orthorhombic Zn2AlO2N in #36 | r2SCAN | cell volume V 270.5 Å³ | number of atoms in the cell 24
orthorhombic ScTiN in #62 | PBEsol | cell volume V (Z = 4) 167.3 Å³